{"formula": "YTe5", "sg": "P4/nmm", "case": "element: Te", "xc": "r²SCAN, with a core hole", "mean Te 3d5/2 BE (with core hole) [eV]": 572.39, "range of Te 3d5/2 core-level binding energies across sites [eV]": 0.75}